First-principles data

crystal & case & theory & remark & highest thermodynamically stable charge state [e] \\
\hline
alpha-gallium mononitride & calcium–arsenic complex (Ca_{Ga}–As_{N}) & HSE06 & As_N–Ca_Ga(+4) can rearrange into a lower defect; As_N–Ca_Ga(+4) may not be converged; As_N–Ca_Ga can rearrange into a lower defect; the host may rearrange around As_N–Ca_Ga(+4); shallow levels aren't counted & 4 \\